First-principles data

Formula	Symmetry	System	Method	Remark	Result
V2Mn2Fe2GeSi	P-4m2, No. 115	-	r²SCAN	-	field gradient Vzz (Ge) 0.12 ×10²¹ V/m²; field gradient's asymmetry (Ge) 0.00; quadrupole coupling size (Ge) 0.560 MHz; highest NQR line (Ge) 0.093 MHz; field gradient Vzz (Si) -0.02 ×10²¹ V/m²
Cu-Al compound Cu2Al5	R-3m, No. 166	(0001) biaxial strain, ε = +0.8%	r²SCAN	-	density of states within about 0.2 eV of the Fermi level 0.329 states/eV per atom; energy relative to the unstrained cell 1.212 meV/atom; mean in-plane stress, positive in tension 1.608 GPa
ZnSiS3	C2221	temperature: 300	Boltzmann equation in r²SCAN+rVV10	-	mean lattice thermal conductivity in r2SCAN with dispersion forces at 300 K 9.6 W/(m K); lattice thermal conductivity in its worst direction at 300 K by the Boltzmann equation in r2SCAN 6.85 W/(m K); ratio of the best direction's lattice thermal conductivity to the worst's at 300 K by the Boltzmann equation in r2SCAN 1.70; mean width of the phonons, as a share of their frequency, at 300 K by the Boltzmann equation in r2SCAN 1.19 %; share of the lattice thermal conductivity that is tunnelling between modes at 300 K by the Boltzmann equation in r2SCAN 0.90 %
Sr2FeAuP2	P-6m2	-	PBEsol	not the ground state	transverse speed of sound in a polycrystal 2.382 km/s; elastic Debye temperature 284.4 K
silver magnesium tin sulfide Ag2MgSnS4	I-4, No. 82	-	r²SCAN	-	static dielectric constant 8.4
cesium gold iodide Cs2AuI	P4/mmm, No. 123	-	PBEsol	-	elastic constant C13 7.81 GPa; elastic constant C33 23.84 GPa; elastic constant C44 8.17 GPa; Poisson's ratio (Hill average) 0.243; longitudinal speed of sound in a polycrystal 2.026 km/s; transverse speed of sound in a polycrystal 1.180 km/s
BaGaAsO	P63mc	-	r²SCAN	-	electrons per atom (filled shells, Ba 5p) 5.9; band centre from the valence band top (filled shells, Ba 5p) -12.03 eV; electrons per atom (filled shells, Ga 4s) 0.9; band centre from the valence band top (filled shells, Ga 4s) -6.14 eV; electrons per atom (filled shells, Ga 4p) 1.5; band centre from the valence band top (filled shells, Ga 4p) -3.75 eV
NiAs-type MgSe	P63/mmc, No. 194	-	r²SCAN	-	volume 20.4 Å³ per atom
cubic Y2O3	-	pair made of an Y vacancy and the H interstitial	r²SCAN	-	transition level above valence band (-2/-4) 4.12 eV
SnSbF6	Fm-3m, No. 225	-	r²SCAN	-	states at the Fermi level 0.23 per eV per atom
hafnium titanium silicide Hf3TiSi4	Pm, No. 6	-	r²SCAN	-	field gradient Vzz (Ti) -0.58 ×10²¹ V/m²; field gradient's asymmetry (Ti) 0.15; quadrupole coupling size (Ti) 3.48 MHz; highest NQR line (Ti) 0.744 MHz
lutetium bismuth oxide LuBiO2	R-3m, No. 166	-	r²SCAN	-	volume 17.5 Å³ per atom
amorphous La84Al16 oxide	-	-	r²SCAN+rVV10	a learned potential made the glass	Cahill-Pohl minimum thermal conductivity at 300 K 0.73 W/(m K); Cahill-Pohl minimum thermal conductivity at high temperature 0.78 W/(m K); longitudinal speed of sound 4.55 km/s; transverse speed of sound 2.30 km/s
K3(SeO4)F	I4/mcm, No. 140	-	r²SCAN	-	strongest infrared line 871 cm-1; strongest infrared line's intensity 812 km/mol; total infrared intensity 2352 km/mol; highest polar longitudinal frequency 918 cm-1
Ag-Ru-Ga compound AgRuGa	Pmmm, No. 47	-	LAK	-	calculated band gap 0.00 eV
a-W64Si36	-	-	r²SCAN	a learned potential made the glass; this method failed its lab check	total thermal conductivity at 300 K 4.36 W/(m K); electronic thermal conductivity at 300 K 3.89 W/(m K); vibrational thermal conductivity at 300 K 0.48 W/(m K)